DFT results

Na₂MgRhF₈ (Cmmm); r2SCAN; DOS effective mass md* of the conduction band: 16 m₀; electron effective density of states (Nc) at 300 K: 1.6e+21 per cm³; splitting between the lowest CB and the next like-spin CB: 2.31 eV; energy of the opposite-spin conduction band minimum above the CBM: 2.03 eV; hole effective mass mh*: 16 m₀; valence band DOS mass: 8.5 m₀
CuMgMn₄O₈ (P1); r²SCAN+U; magnetic moment: 0.50 μB per atom
V2Pd6Zn (Fmmm); r2SCAN; maximum sphere-projected spin moment: 1.47 μ_B
P₁₅Te₃₀Se₅₅ glass (at.%); r²SCAN with HSE06's shift (remark: a learned potential made the glass); n (λ = 1550 nm): 3.379
Zr₃Co₃Ga (Cmcm); r2SCAN; imaginary part of the interband dielectric function at 0.5 eV: 69; imaginary part of the interband dielectric function at 0.75 eV: 59; imaginary part of the interband dielectric function at 1 eV: 46; imaginary part of the interband dielectric function at 1.25 eV: 34; imaginary part of the interband dielectric function at 1.5 eV: 31; imaginary part of the interband dielectric function at 2 eV: 26
La₂Ti₃O₉ (C2/m), conduction electrons; HSE06 with spin–orbit coupling; (S²σ/τ)_max at T = 300 K: 8.3 ×10¹⁰ W/(m K² s); (S²σ/τ)_max at T = 600 K: 22 ×10¹⁰ W/(m K² s); (S²σ/τ)_max at T = 900 K: 34 ×10¹⁰ W/(m K² s)
MnPo₂ (R3̄m); r²SCAN+rVV10; crystal density: 8.92 g/cm³; signed distance to the hull of all other phases (positive above): 12 meV per atom; E_coh per atom: 3.00 eV atom⁻¹; density of states at the Fermi level: 0.49 per eV per atom
Dy₃CrO₆ (R3̄); r2SCAN; incompressibility: 166 GPa
SrLaScO4 (Cmc21); r2SCAN; DOS effective mass md* of the conduction band: 1.2 m₀; electron effective density of states (Nc) at 300 K: 3.3e+19 per cm³; spacing of the two lowest CBs: 0.20 eV; hole effective mass mh*: 1.5 m₀; valence band DOS mass: 2.5 m₀; NV (300 K): 9.9e+19 per cm³
CaZrN₂ (R3̄m), temperature: 300 K; r2SCAN; frequency ω at which the normalized cumulative κL of 100 nm grains reaches 50%: 167 1/cm; frequency ω at which the normalized cumulative κL of 100 nm grains reaches 90%: 336 1/cm
Ir(001) on HfO2(100) (polar orthorhombic hafnia structure); r²SCAN+rVV10 (remark: this method failed a lab check: a work of adhesion's change between two substrates); work of separation: 1.97 J/m2; work of adhesion (capped at twice the metal surface energy): 1.97 J/m2; Young–Dupré contact angle: 116 °
ZrCu5 (F-43m), (110) surface, ending in half a plane of Cu over ZrCu3; r2SCAN; outward relaxation of surface Cu atoms relative to the slab center: -0.09 angstrom